Calculations on antisite Ca on the Te sublattice in CaTe2O5 (space group P2_1/c, #14) (4e site (0.35, 0.14, 0.49)) with HSE06 (remark: further charges may be stable) yield a charge-state transition level (0/−2) referenced to the VBM of 1.99 eV and a charge-state transition level (0/−2) under the CBM of 2.72 eV. With HSE06, we obtain for La incorporated on the Hf sublattice neighboring Ta incorporated on the Hf sublattice in HfZrO4 (HZO) (space group Pc, #7) (ordered mixed crystal) (remark: some electrons of La_Hf–Ta_Hf(-3) may be the host's own; some electrons of La_Hf–Ta_Hf(-4) may be the host's own) a charge-state transition level (−3/−4) referenced to the VBM of 5.28 eV and a charge-state transition level (−3/−4) under the CBM of 0.31 eV. With HSE06, we obtain for Zr incorporated on the Sc sublattice in CaSc2S4 (space group Pnma, #62) (multiplicity 4, Wyckoff letter c, fractional position 0.09, 0.25, 0.9) a charge-state transition level (+1/0) referenced to the VBM of 2.10 eV and a donor ionization energy (+1/0) of 0.16 eV. With HSE06, we obtain for a C self-interstitial in moissanite-6H (silicon carbide) a charge-state transition level (+2/+1) referenced to the VBM of 1.10 eV and a charge-state transition level (+2/+1) under the CBM of 1.82 eV.